Calculated properties

| compound | symmetry | method | result |
|---|---|---|---|
| ScMg2In | Cmcm | r2SCAN meta-GGA | energy above hull 8 meV/atom; cohesive energy 2.76 eV/atom; states at Fermi level 0.44 per eV per atom; unenhanced Sommerfeld coefficient 4.12 mJ/(mol K²); density 3.96 g/cm³ |
| HgIn4Se3 | Pmn2_1 | r²SCAN+rVV10 | energy above hull 124 meV/atom; cohesive energy 2.80 eV/atom; states at Fermi level 0.013 per eV per atom; unenhanced Sommerfeld coefficient 0.24 mJ/(mol K²); density 5.78 g/cm³; formation energy with spin-orbit coupling -0.384 eV/atom |
| La8IrPt3Te4 | R-3m | r²SCAN+rVV10 | energy above hull 37 meV/atom; cohesive energy 5.82 eV/atom; states at Fermi level 0.58 per eV per atom; unenhanced Sommerfeld coefficient 21.8 mJ/(mol K²); density 8.15 g/cm³; formation energy with spin-orbit coupling -1.438 eV/atom |
| La2ZnSi | Imm2 | r2SCAN meta-GGA | energy above hull 61 meV/atom; cohesive energy 4.04 eV/atom; states at Fermi level 0.49 per eV per atom; unenhanced Sommerfeld coefficient 4.64 mJ/(mol K²); density 6.19 g/cm³ |